formula  space group  functional  remark  energy of mixing from MnCo2Sn and MnRu2Sn in the P4/mmm structure [meV/atom]
Mn$_2$CoRu$_3$Sn$_2$  Fmmm  AM05  doubtful: it includes the strain energy of another functional's geometry  36.13